Calculated properties

* AuInScZn [No. 216], 197Au Mössbauer effect: r2SCAN ΔEQ(Au) 0.00 mm/s